Simulation summary

ZrS2 (space group No. 164) by PBEsol, with HSE06's band energies => p-type weighted mobility μ_p(m_d*/m_0)^(3/2) 87 cm²/Vs, hole mobility perpendicular to the c axis in a tetragonal, trigonal or hexagonal crystal 14 cm²/Vs